Calculated properties

Formula	Symmetry	Functional	Result
orthorhombic Hf₂ZrCo₄Si₄	Immm	DFT-r2SCAN	magnetic moment at the Zr site -0.10 μ_B; magnetic moment at the Co site 0.60 μ_B
monoclinic TlUCl₄	C2/c	r2SCAN+U	magnetic moment at the U site 2.62 μ_B
trigonal Rb₃Cu₂PdCl₉	P-3m1	DFT-r2SCAN	magnetic moment at the Cu site 0.25 μ_B; magnetic moment at the Pd site -0.48 μ_B
trigonal LiTl₂MnCl₆	P-3m1	r2SCAN+U+rVV10	magnetic moment at the Mn site 3.93 μ_B; magnetic moment at the Cl site -0.03 μ_B
monoclinic Rb₂YPuS₄	P2/m	r2SCAN+rVV10	magnetic moment at the Pu site 4.73 μ_B
cubic YTiIr₂	Fm-3m	DFT-r2SCAN	magnetic moment at the Ti site 0.10 μ_B; magnetic moment at the Ir site 0.28 μ_B
orthorhombic YTiF₆	Immm	r2SCAN+U	magnetic moment at the Ti site 0.73 μ_B
Hf2ZrCu9	R-3m	DFT-r2SCAN	magnetic moment at the Hf site 0.09 μ_B; magnetic moment at the Zr site 0.24 μ_B
tetragonal NbFe₂Pt	P4/mmm	DFT-r2SCAN	magnetic moment at the Nb site -0.86 μ_B; magnetic moment at the Fe site 2.22 μ_B; magnetic moment at the Pt site -0.07 μ_B
trigonal KNaPuCl₆	P-31c	r2SCAN+rVV10	magnetic moment at the Pu site 3.85 μ_B
tetragonal V₂FePt	P4/mmm	DFT-r2SCAN	magnetic moment at the V site 1.50 μ_B; magnetic moment at the Fe site -2.64 μ_B; magnetic moment at the Pt site 0.08 μ_B
monoclinic NaMgMnCl₆	C2/c	r2SCAN+U	magnetic moment at the Mn site 3.81 μ_B
rhombohedral Sr₂AgRuO₆	R3	DFT-r2SCAN	magnetic moment at the Ag site -0.40 μ_B; magnetic moment at the Ru site 1.05 μ_B
rhombohedral FeZr₃F₁₅	R-3c	r2SCAN+U	magnetic moment at the Fe site 4.14 μ_B
monoclinic Na₂CdUS₄	P2/m	DFT-r2SCAN	magnetic moment at the U site 1.92 μ_B